DFT results

* orthorhombic Sb2Se3 (100) with a monoclinic Ni3Sn4 (001) overlayer: r²SCAN+rVV10 (remark: this method failed a lab check: work of separation) work per unit area to separate the interface into two free surfaces 0.710 J/m^2